DFT results

## SrCa2AsN (P4/mmm)
r2SCAN meta-GGA results
electron polaron coupling constant α: 1.33
electron polaron stabilization energy: 39 meV
effective mass of the electron polaron: 0.31 m_0
Fröhlich coupling constant α for holes: 1.39
hole polaron stabilization energy: 40 meV
effective mass of the hole polaron: 0.36 m_0

## RuBi4Br2 (C2/m)
r²SCAN+rVV10 and r²SCAN results
electron polaron coupling constant α: 0.989
electron polaron stabilization energy: 16 meV
effective LO phonon energy ħω_LO: 16 meV

## Mg2BN2Br (C2/c)
r2SCAN meta-GGA results
electron polaron coupling constant α: 1.98
electron polaron stabilization energy: 87 meV
effective mass of the electron polaron: 0.51 m_0
Fröhlich coupling constant α for holes: 4.74
hole polaron stabilization energy: 218 meV
effective LO phonon energy ħω_LO: 43 meV

## LaAgTeS (R-3m)
r²SCAN+rVV10 and r²SCAN results
electron polaron coupling constant α: 1.38
electron polaron stabilization energy: 36 meV
effective mass of the electron polaron: 1.1 m_0
Fröhlich coupling constant α for holes: 1.66
hole polaron stabilization energy: 43 meV
effective LO phonon energy ħω_LO: 25 meV

## Ba3Lu4O9 (R3)
r2SCAN meta-GGA results
electron polaron coupling constant α: 2.81
electron polaron stabilization energy: 134 meV
effective mass of the electron polaron: 0.95 m_0
Fröhlich coupling constant α for holes: 5.64
effective LO phonon energy ħω_LO: 46 meV

## Ca2MgMoO6 (P2_1/c)
r2SCAN meta-GGA results
electron polaron coupling constant α: 3.12
electron polaron stabilization energy: 251 meV
effective LO phonon energy ħω_LO: 77 meV

## Ba(XeF2)5(AsF6)2 (Fmmm)
r2SCAN meta-GGA results
electron polaron coupling constant α: 8.20
Fröhlich coupling constant α for holes: 13.3
effective LO phonon energy ħω_LO: 24 meV

## Zn4Se3S (R3m)
r2SCAN meta-GGA results
electron polaron coupling constant α: 0.423
electron polaron stabilization energy: 14 meV
effective mass of the electron polaron: 0.16 m_0
Fröhlich coupling constant α for holes: 0.890
hole polaron stabilization energy: 30 meV
effective mass of the hole polaron: 0.74 m_0

## BaSeS2 (P-42_1m)
r²SCAN+rVV10 and r²SCAN results
electron polaron coupling constant α: 1.61
electron polaron stabilization energy: 37 meV
effective mass of the electron polaron: 0.92 m_0
Fröhlich coupling constant α for holes: 2.05
hole polaron stabilization energy: 47 meV
effective mass of the hole polaron: 1.9 m_0

## YPO4 (P21/c)
r2SCAN meta-GGA results
electron polaron coupling constant α: 4.38
electron polaron stabilization energy: 287 meV
effective LO phonon energy ħω_LO: 62 meV

## K2NiF4-type Cs2CdCl4
r²SCAN+rVV10 and r²SCAN results
electron polaron coupling constant α: 3.84
electron polaron stabilization energy: 86 meV
effective mass of the electron polaron: 1.3 m_0
Fröhlich coupling constant α for holes: 5.41
hole polaron stabilization energy: 125 meV
effective LO phonon energy ħω_LO: 21 meV

## YBiO2S (P3m1)
r2SCAN meta-GGA results
electron polaron coupling constant α: 1.50
electron polaron stabilization energy: 78 meV
effective mass of the electron polaron: 0.78 m_0
Fröhlich coupling constant α for holes: 1.77
hole polaron stabilization energy: 91 meV
effective mass of the hole polaron: 1.1 m_0